Computed values

Task: estimate the r²SCAN result for RbIrS₂ (space group R3̄m).
Answer: mass density 6.73 g/cm³, energy above the convex hull of competing phases -26 meV per atom and cohesive energy (E_coh) 4.28 eV per atom